DFT results

Formula  Space group  Case  Theory  Result
NiNbO<sub>3</sub>  P-1  temperature: 300, mass of: Nb, mass: 180.9  Boltzmann equation in r2SCAN+U, with Nb's mass set to 180.9  average phonon linewidth-to-frequency ratio at room temperature from the r2SCAN+U Boltzmann transport equation with the mass of one element modified 2.01 %; coherence fraction κ<sub>C</sub>/κ<sub>L</sub> at room temperature (r2SCAN+U, BTE, one element's mass changed) 2.95 %; ratio of four-phonon to total scattering for heat-transporting modes at room temperature in an r2SCAN+U BTE calculation with the mass of one atomic species altered 3.7 %; phonon MFP at 50% κ<sub>L</sub> accumulation at room temperature from the r2SCAN+U BTE with the atomic mass of one element modified 64.7 nm
La2Sn2O7  Fd-3m  -2% uniaxial strain along [001]  r2SCAN  average volume per atom 13.9 A^3/atom
NbFe<sub>4</sub>Pd  F-43m  -  r2SCAN  interband part of Im ε(ω) at a photon energy of 3 eV 17; interband part of Im ε(ω) at a photon energy of 5 eV 9.4
CaNbVIr<sub>2</sub>  I-4m2  -  r2SCAN  absorption cross section per particle volume (C<sub>abs</sub>/V) for a small sphere immersed in water, 400 to 700 nm 14 μm²/μm³; absorption cross section per particle volume (C<sub>abs</sub>/V) for a small sphere immersed in water, 700 to 1350 nm 6.6 μm²/μm³